r2SCAN+rVV10 predicts that orthorhombic RaAgO2Br (space group Cmcm) has a cell volume V of 479.0 Å³, a number of formula units Z of 4 and a volume per atom of 23.95 Å³. SevenNet-l3i5 (machine-learned potential) predicts that hexagonal SiC (space group P-6m2) has a unit cell volume of 45.01 Å³, a number of formula units Z of 2 and a volume per atom of 11.25 Å³. r²SCAN predicts that tetragonal Cs2TlCa2F7 (space group I4/mmm) has a unit cell volume (24 atoms) of 474.2 Å³. AM05 gives rhombohedral Mg2ZrPbO6 (space group R3) a unit-cell volume (hexagonal axes, Z = 3) of 360.6 Å³. PBEsol predicts that SnGe2C4Si (space group Ama2) has a cell volume of 399.8 Å³ and a number of formula units Z of 4. LDA predicts that AlBSb2 (space group Pmma) (remark: doubtful: it relaxed to a cell whose proportions differ from the given one's by over 8%) has a unit cell volume of 179.7 Å³, a number of formula units Z of 2 and a volume per atom of 22.47 Å³. r²SCAN predicts that monoclinic CsTaB2O6 (space group C2/m) has a volume of the conventional unit cell (40 atoms) of 582.4 Å³. HSE06 predicts that Cd2Sb2O7 (space group Fd-3m) has a unit cell volume of 1089 Å³ and a number of formula units Z of 8. r²SCAN predicts that Bi3AsSe2 (space group C2/c) has a unit cell volume of 667.4 Å³, a number of atoms in the cell of 24 and a volume per atom of 27.81 Å³. r2SCAN+D3 predicts that cubic Eu3S4 (space group I-43d) has a unit-cell volume (Z = 4) of 618.8 Å³. PET-OMAD-S (machine-learned potential) gives orthorhombic SrZn2GaGe (space group Fmm2) a cell volume of 391.0 Å³, a number of atoms in the cell of 20 and a volume per atom of 19.55 Å³. LDA gives tetragonal Ba2SrCaTi4O12 (space group I4/mmm) a conventional cell volume (40 atoms) of 468.1 Å³. r²SCAN gives orthorhombic YZr2N3 (space group Immm) a unit-cell volume (Z = 2) of 153.2 Å³. r²SCAN gives tetragonal NbCu2 (space group I4/mmm) a unit cell volume (Z = 2) of 82.08 Å³. PET-OMAD-S (machine-learned potential) gives YSc2GaC (space group P4/mmm) a volume of the conventional unit cell of 95.07 Å³ and a number of atoms in the cell of 5. PET-OMat-S+D3(BJ) (machine-learned potential) predicts that Au3NbS3Te (space group R3m) has a unit-cell volume (hexagonal axes, Z = 3) of 622.2 Å³.